First-principles data

crystal & symmetry & system & functional & result \\
\hline
SO$_3$ & No. 14 & O(1s) photoemission peak, reference: IrO2, in space group 136 & r2SCAN & VBM-referenced binding energy (BE) 529.97 eV; core-level shift (CLS) -0.03 eV; core-level binding energy shift due to initial-state effects -3.00 eV; core-hole screening contribution to the binding energy shift 2.96 eV \\
fergusonite LuNbO$_4$ & - & O(1s) photoemission peak & HSE06 & VBM-referenced binding energy (BE) 526.48 eV \\
BiCuOSe & No. 129 & O(1s) photoemission peak, reference: IrO2, in space group 136 & r2SCAN & VBM-referenced binding energy (BE) 529.86 eV; core-level shift (CLS) -0.14 eV; core-level binding energy shift due to initial-state effects -0.48 eV; core-hole screening contribution to the binding energy shift 0.33 eV \\
BaNb2O6 & Pbam & Ba 3d5/2 core level & HSE06 & VBM-referenced binding energy (BE) 773.14 eV \\